Calculated properties

We ran PBEsol on L12 CuPd3 and found that its compression modulus is 195 GPa.

When potassium strontium scandium selenide (KSr2ScSe4) in C2/m is calculated with r2SCAN, the density ρ is 4.26 g/cm^3, the energy above the lowest-energy combination of other phases is 98 meV atom⁻¹ and the cohesive energy (E_coh) is 4.35 eV/atom.